Simulation summary

| Crystal | Symmetry | Theory | Effective electron mass at 8° to the a direction [m_e] |
|---|---|---|---|
| C21H25NO6 | P1, #1 | r2SCAN+rVV10 | 28 |